[r2SCAN+D4] BiAuS2 [Fd-3m]: net magnetic moment = 0.00 μB/formula unit
[r2SCAN] TlLa₃O₆ [No. 206]: net magnetic moment = 0.00 μB/formula unit
[PBE] VNi₃B₄ [No. 176]: net magnetic moment = 0.00 μB/formula unit
[r2SCAN] Ti₃Pd₂ [No. 139]: net magnetic moment = 0.00 μB/formula unit
[r2SCAN] Zr₉Au₄C₆ [No. 166]: net magnetic moment = 0.00 μB/formula unit
[r2SCAN+rVV10] InGa₃S₆ [No. 8]: net magnetic moment = 0.00 μB/formula unit
[r2SCAN+rVV10] KNi2Ge2 [I4/mmm]: net magnetic moment = 0.00 μB/formula unit
[r2SCAN+rVV10] K₂PaNbO₆ [No. 225]: net magnetic moment = 0.00 μB/formula unit
[r2SCAN+U] Mn2Ti3SnO12 [C2/m]: net magnetic moment = 0.00 μB/formula unit
[r2SCAN+rVV10] KNa₂TaTe₄ [No. 121]: net magnetic moment = 0.00 μB/formula unit
[r2SCAN] Rh₂FeGa [No. 225]: net magnetic moment = 4.49 μB/formula unit
[PBEsol] HfTa₂VO₈ [No. 21] (remark: another spin order may be lower): net magnetic moment = 2.54 μB/formula unit
[r2SCAN] AgZn2GaSe4 [I-42m]: net magnetic moment = 0.00 μB/formula unit
[r2SCAN] YSc₇ [No. 71]: net magnetic moment = 0.00 μB/formula unit
[r2SCAN] Sr₃N [No. 167]: net magnetic moment = 0.00 μB/formula unit
[PBEsol] ZrCo₂Ni₄ [No. 139]: net magnetic moment = 3.72 μB/formula unit
[r2SCAN+U+rVV10] (NH4)2FeCl5·H2O [Pnma]: net magnetic moment = 0.00 μB/formula unit
[PBEsol] NaCl-type dysprosium monosulfide (remark: not the ground state): net magnetic moment = 4.46 μB/formula unit
[LDA] VTe2 [P-3m1]: net magnetic moment = 0.00 μB/formula unit
[r2SCAN] SrSn₄As₅ [No. 87]: net magnetic moment = 0.00 μB/formula unit
[r2SCAN] K₂Mn₃FeAs₄ [No. 132]: net magnetic moment = 0.03 μB/formula unit
[r2SCAN] UB₂C [No. 166]: net magnetic moment = 0.00 μB/formula unit
[r2SCAN+rVV10] Sr2Sn [Pnma]: net magnetic moment = 0.00 μB/formula unit
[r2SCAN+D4] CS₃Cl₄ [No. 2]: net magnetic moment = 0.00 μB/formula unit